Formula & Symmetry & Case & Method & Remark & Formation energy [eV] \\
\hline
barium bismuth indium selenide (Ba₂BiInSe₅) & #36 & neutral In monovacancy, In-rich regime & r2SCAN+rVV10 & - & 3.95 \\
In4Al4P3As5 & Cm & neutral As-on-Al antisite (next to 1 As and 3 P), 32-atom cell, from the pure elements & vdW-DF3-opt2 & doubtful: it includes the strain energy of another functional's geometry & 2.44 \\
erbium tantalum nitride (ErTa₂N₄) & #63 & neutral N monovacancy, N-rich regime & r²SCAN & - & 3.40 \\
Sr₂Ca₂Zn₃ intermetallic & #166 & neutral interstitial Ca, 28-site supercell, all Δμ = 0 relative to the elemental phases & r²SCAN & - & 0.66 \\
iridarsenite (IrAs₂) & - & neutral Ir monovacancy, Ir-rich regime & r²SCAN & - & 4.50 \\
Ga4Al4P7As & R3m & neutral Al-on-Ga antisite (site 3 of 4), 48-atom cell, from the pure elements & r2SCAN+rVV10 & doubtful: it includes the strain energy of another functional's geometry & -0.45 \\
CaRh3Sn2 & P6mm & neutral Ca vacancy, 36-atom cell, from the pure elements & r²SCAN & - & 3.64 \\
Sc₃PdCu₈ intermetallic & #156 & neutral Pd-on-Cu antisite defect (site 3 of 4), 36-site supercell, all Δμ = 0 relative to the elemental phases & PET-OMat-S (machine-learned potential) & - & -0.80 \\
Na₃VO₃S & #161 & neutral vanadium monovacancy, V-rich regime & r²SCAN & ends as S on V's site beside a vacancy of S & 6.41 \\
La₇YCo₃ intermetallic & #143 & neutral Y-on-La antisite defect (site 3 of 3), 33-site supercell, all Δμ = 0 relative to the elemental phases & LDA & doubtful: it includes the strain energy of another functional's geometry & 0.01 \\
Au2Cu4Sn5Bi & P3m1 & neutral Au vacancy (site 1 of 2), 36-atom cell, from the pure elements & SOGGA & doubtful: it includes the strain energy of another functional's geometry & 1.24 \\
titanium tungsten molybdenum telluride (Ti₂WMoTe₈) & #25 & neutral Te monovacancy (next to 1 Mo and 2 Ti), 24-site supercell, all Δμ = 0 relative to the elemental phases & r2SCAN+rVV10 & - & 1.62 \\